Calculated properties

Q: What does r²SCAN give for orthorhombic In₄Au (Ccce)?
A: The free-carrier plasma energy without interband screening is 6.59 eV, the minimum unscreened ħω_p over polarizations is 6.14 eV, the lowest plasmon energy ħω_pl is 10.72 eV, the localized surface plasmon resonance quality factor −ε_1/ε_2 at 633 nm is 1.4, the α_s (opaque sample) is 18 % and the T_vis of a 10 nm film is 15 %.

Q: What does HSE06 give for PdPt4Ag3 (Amm2)?
A: The average DOS within approximately ±0.4 eV of the Fermi level is 0.543 states/eV per atom.